Compound & Space group & Functional & Result \\
\hline
BeMg4S4Te & R3m & PET-OMAD-S (machine-learned potential) & unit cell volume (hexagonal axes) 678.9 Å³; number of formula units Z 3 \\
CoFe9MnPt & P4mm, #99 & MACE-MPA-0 (machine-learned potential) & unit cell volume 146.0 Å³; number of atoms in the cell 12 \\
AlIn2S2Se2 & C2/m, #12 & HSE03 & unit cell volume 309.4 Å³; number of formula units Z 2 \\
GeO6Ti2 & C222, #21 & MACE-MPA-0 (machine-learned potential) & volume of the conventional unit cell 345.2 Å³; number of atoms in the cell 18 \\